r2SCAN gives RbHgF2Br [P21/m] a conventional cell volume (Z = 2) of 258.0 Å³.
r2SCAN gives SrHg(CO3)2 [R-3] a conventional cell volume (hexagonal axes) of 400.2 Å³ and a number of formula units Z of 3.